r2SCAN + SOC predicts that electron transport in Mg3SeS2 (Immm) has a (PF/τ)_max (300 K) of 7.5 ×10¹⁰ W/(m K² s), a (PF/τ)_max (600 K) of 21 ×10¹⁰ W/(m K² s) and a (PF/τ)_max (900 K) of 38 ×10¹⁰ W/(m K² s).

HSE06 + SOC gives p-type carriers in InAsSe (Pnma) a (PF/τ)_max (300 K) of 13 ×10¹⁰ W/(m K² s), a (PF/τ)_max (600 K) of 28 ×10¹⁰ W/(m K² s) and a (PF/τ)_max (900 K) of 39 ×10¹⁰ W/(m K² s).

r2SCAN + SOC predicts that electrons in Zn2TeSe (I-42d) has a maximum PF/τ at 900 K with a Seebeck coefficient of at least 100 μV/K in magnitude of 7.0 ×10¹⁰ W/(m K² s).

r2SCAN + SOC predicts that p-type carriers in La2Te2S (Cmc2_1) has a (PF/τ)_max (300 K) of 6.8 ×10¹⁰ W/(m K² s), a (PF/τ)_max (600 K) of 16 ×10¹⁰ W/(m K² s) and a (PF/τ)_max (900 K) of 23 ×10¹⁰ W/(m K² s).